Simulation summary

When tetragonal La₂Pt₅B in I4mm, #107 is calculated with DFT-r2SCAN, the volume is 19.7 Å³/atom.
We ran r2SCAN+rVV10 on tetragonal Ba₂CoKN in P4/mmm, #123 and found that its energy of formation is 0.14 eV/atom.